Simulation summary

At the r²SCAN level, the hafnium–hafnium complex (Hf_Al–Hf_Al) in α-Al2O3 (remark: some electrons of Hf_Al–Hf_Al(-3) may be the host's own) shows a (-2/-3) thermodynamic transition level above the valence band edge of 7.06 eV.
At the HSE level, interstitial Rh in Rh2O3 [Pbcn] shows a (+2/+1) thermodynamic transition level above the valence band edge of 0.45 eV, a (+2/+1) thermodynamic transition level below the conduction band edge of 2.09 eV, a (+1/0) thermodynamic transition level above the valence band edge of 1.49 eV and a (+1/0) thermodynamic transition level below the conduction band edge of 1.05 eV.
According to r2SCAN with HSE06 band edges, a calcium-site vacancy in Ruddlesden-Popper Ca3Ti2O7 (site multiplicity 8, Wyckoff letter b, coordinates 0.19, 0.24, 0.08) has a (+3/+2) thermodynamic transition level above the valence band edge of 0.91 eV, a (+3/+2) thermodynamic transition level below the conduction band edge of 3.15 eV, a (+2/+1) thermodynamic transition level above the valence band edge of 1.13 eV and a (+2/+1) thermodynamic transition level below the conduction band edge of 2.93 eV.
According to HSE, nitrogen on the selenium site in InSe3 [#1] (Wyckoff position 1a (0.98, 0.73, 0.35)) has a (+1/0) thermodynamic transition level above the valence band edge of 0.30 eV, a (+1/0) thermodynamic transition level below the conduction band edge of 1.11 eV, a (0/-1) thermodynamic transition level above the valence band edge of 0.80 eV and a (0/-1) thermodynamic transition level below the conduction band edge of 0.61 eV.
According to HSE, Te vacancy in Cd8Te7Se [F-43m] (site 4a at 0 0 0) (remark: further charges may be stable) has a (+2/0) thermodynamic transition level above the valence band edge of 0.99 eV and a (+2/0) thermodynamic transition level below the conduction band edge of 0.41 eV.
At the HSE level, an oxygen-site vacancy in In2TeO6 [#150] (6g (0.13, 0.59, 0.27)) (remark: further charges may be stable) shows a (+2/+1) thermodynamic transition level above the valence band edge of 2.07 eV, a (+2/+1) thermodynamic transition level below the conduction band edge of 1.02 eV, a (+1/0) thermodynamic transition level above the valence band edge of 2.21 eV and a (+1/0) thermodynamic transition level below the conduction band edge of 0.88 eV.
According to r2SCAN with HSE06 band edges, lithium on the strontium site in SrZnO2 [#62] (remark: further charges may be stable) has a (+1/-1) thermodynamic transition level above the valence band edge of 0.34 eV and a (+1/-1) thermodynamic transition level below the conduction band edge of 3.51 eV.
At the HSE level, Ni vacancy in Ta2Ni3S8 [Pbam] (site 2a at 0 0 0) shows a (0/-1) thermodynamic transition level above the valence band edge of 0.45 eV, a (0/-1) thermodynamic transition level below the conduction band edge of 0.64 eV, a (-1/-2) thermodynamic transition level above the valence band edge of 0.80 eV and a (-1/-2) thermodynamic transition level below the conduction band edge of 0.29 eV.
According to HSE, interstitial Au in 2H-MoS2 [P63/mmc] (remark: further charges may be stable) has a (+1/-1) thermodynamic transition level above the valence band edge of 1.34 eV and a (+1/-1) thermodynamic transition level below the conduction band edge of 0.11 eV.
At the r²SCAN level, Nb on Zr's site next to interstitial F in monoclinic ZrO2 [P21/c] (remark: Nb_Zr–F_i(+2) can rearrange into a lower defect; Nb_Zr–F_i(+2) is lower with its parts further apart; Nb_Zr–F_i can rearrange into a lower defect; the host may rearrange around Nb_Zr–F_i(+2)) shows a (+2/+1) thermodynamic transition level above the valence band edge of -0.25 eV.
According to r2SCAN with HSE06 band edges, an aluminum-on-arsenic antisite in alarsite (AlAsO4) (remark: further charges may be stable) has a (-1/-2) thermodynamic transition level above the valence band edge of 4.47 eV and a (-1/-2) thermodynamic transition level below the conduction band edge of 1.81 eV.
According to r²SCAN, the boron–vacancy complex (B_Si–V_C) in 4H-SiC has a (+1/0) thermodynamic transition level above the valence band edge of 1.73 eV and a (0/-1) thermodynamic transition level above the valence band edge of 2.30 eV.
According to r2SCAN with HSE06 band edges, tungsten on the niobium site in Sc11Nb3O24 [#1] (Wyckoff position 1a (0.51, 0.32, 0.65)) (remark: further charges may be stable) has a (+1/0) thermodynamic transition level above the valence band edge of 3.55 eV.
According to r2SCAN with HSE06 band edges, a lead-site vacancy in Rb2Li14Pb3O14 [#71] (4i Wyckoff site with reduced coordinates (0, 0, 0.23)) has a (+3/+2) thermodynamic transition level above the valence band edge of 0.07 eV, a (+3/+2) thermodynamic transition level below the conduction band edge of 3.35 eV, a (+2/+1) thermodynamic transition level above the valence band edge of 0.97 eV, a (+2/+1) thermodynamic transition level below the conduction band edge of 2.45 eV, a (+1/0) thermodynamic transition level above the valence band edge of 1.35 eV and a (+1/0) thermodynamic transition level below the conduction band edge of 2.07 eV.
At the HSE level, Y on In's site in YIn3S6 [P21/m] (site 2e at 0.98 0.25 0.7) (remark: further charges may be stable) shows a (+2/0) thermodynamic transition level above the valence band edge of 0.05 eV and a (+2/0) thermodynamic transition level below the conduction band edge of 1.92 eV.
According to HSE, lanthanum on the calcium site in CaAgSb [#62] (remark: further charges may be stable) has a (+1/0) thermodynamic transition level above the valence band edge of 0.40 eV and a (+1/0) thermodynamic transition level below the conduction band edge of 0.02 eV.
At the r2SCAN+rVV10 with HSE06 band edges level, a hydrogen-site vacancy in C32H28F6N8O4Zn [#2] (2i Wyckoff site with reduced coordinates (0.15, 0.69, 0.35)) (remark: further charges may be stable) shows a (0/-1) thermodynamic transition level above the valence band edge of 3.66 eV and a (0/-1) thermodynamic transition level below the conduction band edge of 1.61 eV.
According to DD-RSH-CAM, a selenium-site vacancy in defect chalcopyrite ZnGa2Se4 has a (+2/0) thermodynamic transition level above the valence band edge of 1.22 eV, a (+2/0) thermodynamic transition level below the conduction band edge of 1.77 eV, a (0/-2) thermodynamic transition level above the valence band edge of 2.51 eV and a (0/-2) thermodynamic transition level below the conduction band edge of 0.48 eV.
According to r2SCAN+rVV10 with HSE06 band edges, the silicon self-interstitial in chalcopyrite ZnSiSb2 has a (+2/+1) thermodynamic transition level above the valence band edge of 0.40 eV, a (+2/+1) thermodynamic transition level below the conduction band edge of 0.77 eV, a (+1/0) thermodynamic transition level above the valence band edge of 0.42 eV, a (+1/0) thermodynamic transition level below the conduction band edge of 0.75 eV, a (0/-1) thermodynamic transition level above the valence band edge of 0.74 eV and a (0/-1) thermodynamic transition level below the conduction band edge of 0.43 eV.
At the HSE level, chromium on the copper site in chalcopyrite CuBS2 shows a (+1/0) thermodynamic transition level above the valence band edge of 1.15 eV and a (+1/0) thermodynamic transition level below the conduction band edge of 1.62 eV.
At the r2SCAN with HSE06 band edges level, nitrogen on the selenium site in ullmannite-type BiIrSe shows a (+3/+1) thermodynamic transition level above the valence band edge of 0.21 eV, a (+3/+1) thermodynamic transition level below the conduction band edge of 0.96 eV, a (+1/0) thermodynamic transition level above the valence band edge of 0.56 eV, a (+1/0) thermodynamic transition level below the conduction band edge of 0.62 eV, a (0/-1) thermodynamic transition level above the valence band edge of 0.66 eV and a (0/-1) thermodynamic transition level below the conduction band edge of 0.52 eV.
According to r2SCAN with HSE06 band edges, magnesium on the gallium site in ordered In1.5Ga0.5O3 [#148] (Wyckoff position 3a (0, 0, 0)) has a (0/-1) thermodynamic transition level above the valence band edge of 0.74 eV and a (0/-1) thermodynamic transition level below the conduction band edge of 2.25 eV.
At the r2SCAN with HSE06 band edges level, zirconium on the scandium site in Cu2ScInO4 [#164] (remark: further charges may be stable) shows a (+1/0) thermodynamic transition level above the valence band edge of 2.04 eV and a (+1/0) thermodynamic transition level below the conduction band edge of 0.07 eV.
According to r²SCAN, a chlorine interstitial defect in AlN glass (atomic ratio Al:N = 50:50) (mean value for the sites sampled) (remark: the same calculation in HSE06 failed its lab check in oxides; a learned potential made the glass) has a (+1/0) thermodynamic transition level above the valence band edge of 0.40 eV, a (0/-1) thermodynamic transition level above the valence band edge of 0.66 eV and a (+1/-1) thermodynamic transition level above the valence band edge of 0.53 eV.